KAgCu2Cl4 [I222]
functional: r2SCAN+rVV10
total magnetic moment: 0.00 μB/formula unit

orthorhombic CeTcAl2 [No. 63]
functional: GGA-PBE
total magnetic moment: 0.00 μB/formula unit

FeAl8Si7O28 [P1]
functional: r²SCAN
remark: the magnetic order is undecided
total magnetic moment: 4.00 μB/formula unit

monoclinic BiOsO4 [No. 14]
functional: HSE06
total magnetic moment: 0.00 μB/formula unit